NbPd (Pmma)
functional: PBEsol
conventional cell volume (Z = 2): 63.18 Å³